DFT results

* NaUO(PO4) (C2/c): r²SCAN+U shifted to the HSE06 gap refractive index (589 nm, nearly ⊥ bc plane) 1.68, n (E ∥ b, λ = 589 nm) 1.70, index of refraction at 589 nm for light polarized 7° from the c-axis 1.81
* Dy2TiO5 (Pnma, #62): r²SCAN shifted to the HSE06 gap refractive index na at 589 nm 2.01, n (E ∥ b, λ = 589 nm) 2.00, refractive index at 589 nm for light polarized along c 2.02